Computed values

compound & symmetry & case & functional & remark & defect formation energy E^f for a mid-gap Fermi level [eV] \\
\hline
TiCuPSe$_5$ & P$\bar{1}$ & copper-on-titanium antisite defect, Wyckoff position 2i (0.23, 0.5, 0.5), at the chemical potential limit that most favours the defect & r²SCAN+rVV10 with HSE06 band edges & further charges may be stable & 0.91 \\
PdLaSbO$_6$ & P312 & missing lanthanum atom, chemical potentials set by the host's decomposition products & r²SCAN with HSE06 band edges & - & 5.12 \\
6H-ZnS & P6$_3$mc & zinc-on-sulfur antisite defect, 2b site at fractional coordinates 1/3, 2/3, 0.96, optimal growth conditions for forming this defect & r²SCAN with HSE06 band edges & further charges may be stable & 2.84 \\
gallium aluminum antimonide Ga$_7$AlSb$_8$ & F$\bar{4}$3m & silicon at the aluminum position, at the chemical potential limit most favorable to the defect & r²SCAN+rVV10 with HSE06 band edges & - & 0.73 \\
sodium copper zirconium sulfide Na$_2$Cu$_2$ZrS$_4$ & C2/m & missing sodium atom, at the chemical potential limit most favorable to the defect & r²SCAN with HSE06 band edges & further charges may be stable & 0.30 \\
BaGe$_2$O$_5$ & Cmce & missing germanium atom, Wyckoff site 8f, x = 0, y = -0.0, z = 0.36, optimal growth conditions for forming this defect & r²SCAN with HSE06 band edges & - & 4.70 \\
bismuth indium gallium sulfide BiIn$_2$GaS$_6$ & P2$_1$/m & missing bismuth atom, at the chemical potential limit most favorable to the defect & r²SCAN+rVV10 with HSE06 band edges & - & 1.60 \\
Sn$_2$Mg$_2$As$_3$P & C2 & aluminum at the tin position, at the chemical potential limit most favorable to the defect & r²SCAN+rVV10 with HSE06 band edges & - & 0.73 \\
ruthenium aluminum silicide Ru$_3$Al$_2$Si$_3$ & P$\bar{1}$ & aluminum-on-silicon antisite defect, Wyckoff position 2i (0.46, 0.58, 0.65), at the chemical potential limit that most favours the defect & r²SCAN with HSE06 band edges & - & -0.12 \\
barium zinc niobium oxide Ba$_3$ZnNb$_2$O$_9$ & P$\bar{3}$m1 & aluminum at the zinc position, at the chemical potential limit most favorable to the defect & r²SCAN with HSE06 band edges & further charges may be stable & -1.28 \\
indium aluminum antimonide In$_2$AlSb$_3$ & I$\bar{4}$m2 & antimony-on-indium antisite defect, at the chemical potential limit most favorable to the defect & r²SCAN+rVV10 with HSE06 band edges & - & 1.27 \\
Na$_2$Ge$_3$P$_3$ & C2/m & arsenic at the phosphorus position, Wyckoff position 4i (0.25, 0, 0.8), at the chemical potential limit that most favours the defect & r²SCAN with HSE06 band edges & Its formation energy is below zero at every Fermi level, so either the crystal takes up this defect in bulk, or a competing phase that would limit it isn't listed & -0.18 \\
magnesium zinc selenide MgZn$_3$Se$_4$ & P$\bar{4}$3m & zinc-on-selenium antisite defect, at the chemical potential limit most favorable to the defect & r²SCAN with HSE06 band edges & - & 2.50 \\
Y3Au3Bi4 & I-43d & Zr on Y's site, in the growth that favours it most & r²SCAN+rVV10 with HSE06 band edges & - & 0.88 \\
silver cobalt oxide AgCoO$_2$ & P6$_3$/mmc & cadmium at the silver position, 2a site at x = 0, y = 0, z = 0, growth conditions giving the lowest defect formation energy & r²SCAN with HSE06 band edges & further charges may be stable & 0.80 \\
gallium aluminum antimonide GaAl$_4$Sb$_5$ & Imm2 & silicon at the aluminum position, defect at 4d (0, 0.4, 0.0), synthesis conditions under which it forms most readily & r²SCAN+rVV10 with HSE06 band edges & further charges may be stable & 0.88 \\
Mg$_8$B$_5$N$_{10}$I & Imma & silicon at the boron position, lattice site 8h, frac. coords 0 0.04 0.65, in the growth limit where the defect forms most readily & r²SCAN with HSE06 band edges & - & 2.80 \\
Ca$_7$LiGe$_3$H$_3$ & Pnma & lithium self-interstitial, at the chemical potential limit most favorable to the defect & r²SCAN with HSE06 band edges & - & 0.87 \\
β-SrNH & - & barium at the strontium position, at the chemical potential limit most favorable to the defect & r²SCAN with HSE06 band edges & - & 0.41 \\
B20 RuGe & P2$_1$3 & arsenic at the germanium position, at the chemical potential limit most favorable to the defect & r²SCAN with HSE06 band edges & further charges may be stable & 0.44 \\
4H-SiC & P63mc & Te on C's site, site 2a at 0 0 0.19, in the growth that favours it most & r²SCAN with HSE06 band edges & - & 6.51 \\
ZnBa$_2$Si$_2$O$_7$ & C2/c & lithium at the zinc position, at the chemical potential limit most favorable to the defect & r²SCAN with HSE06 band edges & further charges may be stable & -0.06 \\
rock-salt CdS & - & holmium at the cadmium position, at the chemical potential limit most favorable to the defect & r²SCAN with HSE06 band edges & Its formation energy is below zero at every Fermi level, so either the crystal takes up this defect in bulk, or a competing phase that would limit it isn't listed & -0.93 \\
InSbO$_4$ & P2$_1$/c & magnesium at the indium position, at the chemical potential limit most favorable to the defect & r²SCAN with HSE06 band edges & further charges may be stable & 1.48 \\